monoclinic BaWAs3 (C2/m, monoclinic)
functional: LAK
density of states N(E) averaged over approximately EF ± 0.2 eV: 0.337 states/eV per atom

rhombohedral Ti2Ta3 (R-3m, rhombohedral)
functional: OFR2
density of states N(E) averaged over approximately EF ± 0.2 eV: 1.710 states/eV per atom

orthorhombic IrNiGe2 (Pmc21, orthorhombic)
functional: r²SCAN
density of states N(E) averaged over approximately EF ± 0.2 eV: 0.288 states/eV per atom

YHfGe (P4/nmm)
functional: PBEsol
density of states N(E) averaged over approximately EF ± 0.2 eV: 0.813 states/eV per atom
G_Hill: 47.59 GPa
polycrystalline Young's modulus (Hill): 121.8 GPa
C11: 137.8 GPa
C12: 82.84 GPa
C13: 51.60 GPa

tetragonal Co2PtNiAl2 (P4mm, tetragonal)
functional: PBEsol+SOC
density of states N(E) averaged over approximately EF ± 0.2 eV: 0.819 states/eV per atom
largest local magnetic moment (spin contribution): 1.274 μ_B
highest atom-resolved orbital moment mL in absolute value: 0.087 μ_B

tetragonal Ti2NiAu (P4mm, tetragonal), +1.2% biaxial strain in the (100) plane
functional: SCAN+rVV10
density of states N(E) averaged over approximately EF ± 0.2 eV: 0.740 states/eV per atom
average Fermi velocity: 2.940 10⁵ m/s

ScIrGa2, (110)-oriented film, about 8 Å thick (on the ordered crystal's own axes), with Mg for the outermost Sc
functional: mBEEF
density of states N(E) averaged over approximately EF ± 0.2 eV: 0.381 states/eV per atom

IrCu4Ag (P3m1), +3% uniaxial strain along [11-20]
functional: AM05
remark: doubtful: the average over energy may be far from the value at the Fermi level itself, and can even change the other way
density of states N(E) averaged over approximately EF ± 0.2 eV: 0.544 states/eV per atom

cubic InCu4Sn (F-43m, cubic)
functional: WC
density of states N(E) averaged over approximately EF ± 0.2 eV: 0.233 states/eV per atom

cubic Ir7Zn (Fm-3m, cubic)
functional: HSE06
remark: doubtful
density of states N(E) averaged over approximately EF ± 0.2 eV: 0.532 states/eV per atom

purple plague (AuAl2), +1.2% biaxial strain in the (001) plane
functional: HSE06
density of states N(E) averaged over approximately EF ± 0.2 eV: 0.265 states/eV per atom
average Fermi velocity: 12.33 10⁵ m/s
strain energy: 1.209 meV/atom
mean biaxial stress (tension positive): 1.165 GPa

hexagonal LaGaAl (P63/mmc, hexagonal)
functional: rVV10
density of states N(E) averaged over approximately EF ± 0.2 eV: 0.608 states/eV per atom